DFT results

Q: What does PET-MAD-S 1.6 (machine-learned potential) give for Ba2MgInSi2 (Pmm2)?
A: The unit cell volume (6 atoms) is 183.3 Å³.

Q: What does PBEsol give for As3Sb (Pm)?
A: The conventional cell volume is 93.28 Å³ and the number of atoms in the cell is 4.

Q: What does HSE06 give for Cu₂MgS₃SiTe (Cm)?
A: The unit-cell volume is 334.4 Å³ and the number of formula units Z is 2.

Task: estimate the PBEsol result for Hg₂SSe (Cm).
Answer: unit cell volume 435.8 Å³ and number of atoms in the cell 16

Task: estimate the AM05 result for dhcp La (P63/mmc).
Answer: unit cell volume (4 atoms) 138.2 Å³

Q: What does PET-OMAD-S (machine-learned potential) give for Cd2SbCl (R3m)?
A: The unit cell volume (hexagonal axes) is 388.2 Å³ and the number of formula units Z is 3.

Task: estimate the r2SCAN+rVV10 result for BaInTe₃Tl₃ (Fmm2).
Answer: unit cell volume (Z = 8) 2239 Å³

Q: What does HSE06 give for RbVBr6 (C2/m)?
A: The unit-cell volume is 593.6 Å³ and the number of atoms in the cell is 16.

Q: What does r2SCAN give for In₂Sb₄SnZn (Fmm2)?
A: The volume of the conventional unit cell is 1069 Å³ and the number of formula units Z is 4.

Q: What does r2SCAN give for As₂Yb₃ (R3̄)?
A: The unit-cell volume (hexagonal axes) is 1146 Å³ and the number of atoms in the cell is 45.

Task: estimate the r2SCAN result for TaFe4Al8 (I4/mmm).
Answer: unit cell volume 355.9 Å³ and number of atoms in the cell 26

Task: estimate the PET-OMat-S+D3(BJ) (machine-learned potential) result for 3R-molybdenum disulfide (R3m).
Answer: volume of the conventional unit cell (hexagonal axes) 157.1 Å³, number of formula units Z 3 and volume per atom 17.45 Å³

Task: estimate the r2SCAN result for PPtTm (P6̄m2).
Answer: unit cell volume (Z = 1) 57.09 Å³

Task: estimate the r2SCAN result for F₁₁ZnZr₂ (C2/c).
Answer: volume of the unit cell (56 atoms) 759.9 Å³

Task: estimate the PET-OMat-S (machine-learned potential) result for Ca2Ir2Ni (Immm).
Answer: conventional cell volume 201.9 Å³ and number of atoms in the cell 10

Q: What does r2SCAN give for La2Cu3As3 (P6322)?
A: The unit cell volume is 370.2 Å³, the number of formula units Z is 2 and the volume per atom is 23.14 Å³.

Q: What does vdW-DF3-opt1 give for SSb₂SeTe (Cc)?
A: The unit cell volume is 581.8 Å³ and the number of atoms in the cell is 20.

Q: What does PBE give for CsCl-type cesium iodide (Pm3̄m)?
A: The cell volume V (Z = 1) is 101.4 Å³.

Task: estimate the HSE06 result for CaMnN2 (R-3m).
Answer: conventional cell volume (hexagonal axes) 129.1 Å³ and number of formula units Z 3

Task: estimate the PET-MAD-S 1.6+D3(BJ) (machine-learned potential) result for bismuth sulfobromide (BiSBr) (P2₁/m).
Answer: cell volume V 184.5 Å³ and number of formula units Z 2

Q: What does PBEsol give for B₂Nb₂W (P4/mbm)?
A: The unit-cell volume (10 atoms) is 120.6 Å³.

Q: What does r2SCAN give for FeNiTi₂ (P4/mmm)?
A: The volume of the conventional unit cell is 53.28 Å³ and the number of atoms in the cell is 4.

Task: estimate the optB86b-vdW result for PtS₂Se₂Zr (Pm).
Answer: unit-cell volume 130.2 Å³ and number of formula units Z 1

Q: What does PBE give for CdSe₃Zn₂ (Cmc2₁)?
A: The volume of the unit cell (24 atoms) is 612.1 Å³ and the volume per atom is 25.50 Å³.